DFT results

r²SCAN gives Al12WMg16 in #160 a unit cell volume (hexagonal axes) of 1676 Å³ and a number of atoms in the cell of 87.
r²SCAN+rVV10 predicts that BaTa2WSe6 in P6322 has a unit cell volume of 502.8 Å³, a number of formula units Z of 2 and a volume per atom of 25.14 Å³.
r²SCANh gives CsBe2(BO3)F2 in R32 a unit cell volume (hexagonal axes, Z = 3) of 366.1 Å³.
LDA gives Nb2WAu2 in I4/mmm a unit cell volume (10 atoms) of 165.1 Å³ and a volume per atom of 16.51 Å³.
HSEsol gives TiRhP in Pnma a unit cell volume (Z = 4) of 158.2 Å³.
r²SCANh+SOC predicts that BiLuSr2O6 in #225 has a unit cell volume (40 atoms) of 590.1 Å³.
PBE+U predicts that AgCuV2O4 in Cm has a unit cell volume (Z = 4) of 401.3 Å³ and a volume per atom of 12.54 Å³.
r²SCAN+rVV10 predicts that Hg4BrF in #107 has a unit cell volume of 385.0 Å³ and a number of atoms in the cell of 12.